DFT results

BiSn₄Sr₃ [No. 140] by r2SCAN → average Bader volume per Sr atom 21.1 Å³, average Bader volume per Sn atom 37.3 Å³, average Bader volume per Bi atom 48.2 Å³
CaO₇Si₂Ti [No. 5] by r2SCAN → average Bader volume per Ca atom 11.7 Å³, average Bader volume per Ti atom 7.0 Å³, average Bader volume per Si atom 2.8 Å³, average Bader volume per O atom 14.5 Å³
HI₃Sc₂ [No. 12] by r²SCAN+rVV10 → average Bader volume per Sc atom 13.1 Å³, average Bader volume per H atom 9.8 Å³, average Bader volume per I atom 45.2 Å³
C₁₁H₁₄N₂O₄ [No. 2] by r²SCAN+rVV10 → average Bader volume per C atom 9.1 Å³, average Bader volume per H atom 5.9 Å³, average Bader volume per O atom 15.8 Å³, average Bader volume per N atom 10.0 Å³
C2H5N4O3PZn [C2/c] by r²SCAN+rVV10 → average Bader volume per Zn atom 10.8 Å³, average Bader volume per C atom 5.5 Å³, average Bader volume per P atom 3.7 Å³, average Bader volume per O atom 16.8 Å³, average Bader volume per N atom 17.4 Å³, average Bader volume per H atom 4.5 Å³
CuHfRhSc [No. 216] by r2SCAN → average Bader volume per Sc atom 10.4 Å³, average Bader volume per Hf atom 14.6 Å³, average Bader volume per Rh atom 24.7 Å³, average Bader volume per Cu atom 17.9 Å³
C₈H₃₀N₄O₁₂P₄ [No. 2] by r²SCAN+rVV10 → average Bader volume per C atom 8.5 Å³, average Bader volume per H atom 3.8 Å³, average Bader volume per P atom 3.4 Å³, average Bader volume per O atom 16.5 Å³, average Bader volume per N atom 12.6 Å³
BiC₄Ti₆ [No. 63] by r2SCAN → average Bader volume per Ti atom 9.5 Å³, average Bader volume per C atom 13.8 Å³, average Bader volume per Bi atom 27.9 Å³